compound  symmetry  case  functional  remark  result
La₂In₃Sn  Pmm2  -  r2SCAN  -  calculated fundamental gap including spin–orbit effects 0.00 eV
GeS  P3m1  +2% biaxial strain in the (0001) plane  r2SCAN+rVV10  without LO-TO splitting  ω_max(Γ) 360 1/cm
K₂Cu₂Cl₇  P1̄  -  r2SCAN+rVV10  -  energy above the ground-state hull 60 meV/atom; atomisation energy per atom 3.01 eV/atom; density ρ 2.88 g/cm³
antifluorite potassium hexachlororhenate  Fm3̄m  -  HSE12  not the ground state  calculated electronic band gap 3.30 eV
Zr5BiAs2  I4/mcm  -  r2SCAN  -  Zr-4d N(EF) per eV per Zr atom 0.68; Bi-6s N(EF) per eV per Bi atom 0.009; Bi-6p N(EF) per eV per Bi atom 0.053; As-4s N(EF) per eV per As atom 0.008; As-4p N(EF) per eV per As atom 0.083
C₂₀H₃₆Sn₂  P1̄  -  r2SCAN+rVV10  -  elastic stiffness constant C11 20.6 GPa; elastic stiffness constant C12 7.2 GPa; elastic stiffness constant C13 6.6 GPa; elastic stiffness constant C22 17.2 GPa; elastic stiffness constant C23 6.3 GPa; elastic stiffness constant C33 18.6 GPa
tetragonal spinel lithium zinc niobate  P4₃22  -  r2SCAN  -  Frohlich constant for electrons 2.47; conduction-band polaron binding energy 187 meV; m*_pol (electron) 1.7 m_e; Fröhlich coupling constant α for holes 3.92; polaronic binding energy of a hole 303 meV; m_pol (holes) 6.6 m_e
Sr₂La₂CuTi₃O₁₂  P4/mmm  -  r2SCAN shifted to the HSE06 gap  -  long-wavelength index of refraction 2.23; electronic dielectric constant 4.96; refractive index at 589 nm 2.41; Δn (long-wavelength limit) 0.099; birefringence at 589 nm 0.285; direct absorption edge (α = 1 μm⁻¹) 2.54 eV
Zr₂RhZn  Fm3̄m  -  PBEsol  -  atomic volume 17.6 Å³/atom
AlAs₃O₉  Cc  -  r2SCAN  -  highest infrared-active longitudinal optical mode frequency 1040 1/cm
ordered Hf₀.₅Zr₁.₅Cu  P4mm  -  AM05  -  atomic volume 18.6 Å³/atom
Zn₄SiO₆  P3  -  HSE06  -  E_f -1.91 eV/atom
Cu3Si  I4/mmm  -  r2SCAN  -  pressure derivative of the highest mode frequency 4.4 cm-1/GPa; Grüneisen constant of the highest-frequency vibration 2.64; lowest mode Grüneisen constant from 50 cm-1 upwards 2.34; B0 164 GPa
ordered W₀.₅Mo₀.₅Ni₃  Pmm2  -  r2SCAN  -  avg. Bader charge (W) 0.84 e; avg. Bader charge (Mo) 0.80 e; avg. Bader charge (Ni) -0.27 e
ZnInAsTe  R3m  holes  r2SCAN with spin–orbit coupling  The undoped crystal's own electrons and holes change the coefficient by 10 μV/K or more up to 10¹⁸ per cm³ at 600 K and up to 10¹⁹ at 900 K, and the second set's often at heavier doping and lower temperature too. Those values hang on the gap, and on giving electrons and holes the same relaxation time. r2SCAN usually makes a gap too narrow. HSE06 gives these bands a gap of 0.81 eV  Seebeck coefficient α for a doping density of 1e+18/cm³ at 900 K 22 μV K⁻¹; Seebeck coefficient α for a doping density of 1e+19/cm³ at 900 K 398 μV K⁻¹; Seebeck coefficient α for a doping density of 1e+20/cm³ at 900 K 232 μV K⁻¹; Seebeck coefficient α for a doping density of 1e+21/cm³ at 900 K 97 μV K⁻¹
Ca₂OsH₆  Fm3̄m  -  r2SCAN  -  vibrational free energy F_vib at T = 50 K 147 meV/atom; vibrational free energy F_vib at T = 100 K 146 meV/atom; vibrational free energy F_vib at T = 200 K 140 meV/atom; vibrational free energy F_vib at T = 298 K 129 meV/atom; vibrational free energy F_vib at T = 600 K 72 meV/atom; vibrational free energy F_vib at T = 1000 K -48 meV/atom
Ba₂Cu₂Zn₁₅  R3̄m  -  r2SCAN  -  Ba-5d N(EF) per eV per Ba atom 1.00; Cu-3d N(EF) per eV per Cu atom 0.082; Zn-3d N(EF) per eV per Zn atom 0.008
LaCrTeO₆  P3̄1c  -  HSE06  -  calculated Eg (direct) 4.73 eV; density ρ 5.74 g/cm³; energy relative to the most stable decomposition products -41 meV/atom
Sc4Au3In  R-3m  +2% biaxial strain in the (10-10) plane  PBEsol  -  electronic DOS in a window of about ±0.2 eV centered on the Fermi energy 0.833 states/eV per atom; strain energy 7.469 meV/atom; mean biaxial stress (tension positive) 2.888 GPa
Pt₂PdAl  Fmmm  -  r2SCAN  -  modulus of elasticity in shear 64.7 GPa; elastic modulus (E) 177 GPa; Poisson coefficient 0.36; density ρ 14.8 g/cm³; bulk modulus B 215 GPa; universal anisotropy index (5G_V/GR + KV/KR − 6) 1.1
AgBSe₂  Cc  -  r2SCAN  -  Vzz at the Ag nucleus -7.83 ×10²¹ V/m²; EFG asymmetry parameter η at the Ag site 0.87; Vzz at the B nucleus 2.14 ×10²¹ V/m²; EFG asymmetry parameter η at the B site 0.23; B quadrupolar coupling constant CQ (absolute value) 2.10 MHz; frequency of the uppermost B NQR line 1.06 MHz
SrInAlS₄  Cmcm  -  r2SCAN+rVV10  -  energy above the ground-state hull 97 meV/atom; atomisation energy per atom 4.35 eV/atom; density ρ 3.29 g/cm³
R3m BaTiO₃ (112̄0) deposited on P4̄m2 AlInP₂ (100) [zincblende (110)], lattice match 3  -  -  r2SCAN+rVV10  -  work of separation W_sep 1.31 J/m²; shortest interatomic distance across the interface 1.78 Å; interface dipole barrier -1.90 eV
MgZrTa  Cmme  -  r2SCAN  -  isotropic aggregate VP 4.052 km s⁻¹; aggregate shear-wave velocity VS 2.068 km s⁻¹; θD from elastic constants 250.5 K
Al₃Sc (111)/matlockite-type LaOBr (001)  -  -  r2SCAN+rVV10  this method failed a lab check: a work of adhesion's change between two substrates  work of separation W_sep 0.280 J/m²; Wad (capped at 2γ_metal) 0.284 J/m²; contact angle 144 °
Ca2ZrTiGe2O10  P-1  -  r2SCAN  -  Ca RMS displacement per axis at 0 K 0.053 Å; Zr RMS displacement per axis at 0 K 0.034 Å; Ti RMS displacement per axis at 0 K 0.040 Å; Ge RMS displacement per axis at 0 K 0.035 Å; O RMS displacement per axis at 0 K 0.057 Å
BaCdTi2O6  Fm-3m  -  HSE06  without LO-TO splitting  ω_max(Γ) 839 1/cm
SrHfN₂  P4/nmm  -  r2SCAN  -  E_f -1.62 eV/atom
Ag₉Cu(1 1 0) surface  P4/m  t_film = 4.5 Å  SCAN+rVV10  doubtful: it includes the strain energy of another functional's geometry  surface energy γ 1.34 J/m²
LaYPd₅Ge₂  P4/mmm  -  r2SCAN  -  smallest germanium–germanium separation d_min 2.42 Å; Pd–Ge nearest-neighbor distance 2.47 Å; La–Pd nearest-neighbor distance 3.00 Å; smallest palladium–palladium separation d_min 3.00 Å; Y–Ge nearest-neighbor distance 3.25 Å
Ba2SnGe3  Fmmm  -  r2SCAN  -  DOS at the Fermi level 0.43 per eV per atom
CuNbO₃  P2₁/c  -  r2SCAN  doubtful: two programs disagree under PBEsol  extinction coefficient at 589 nm 1.386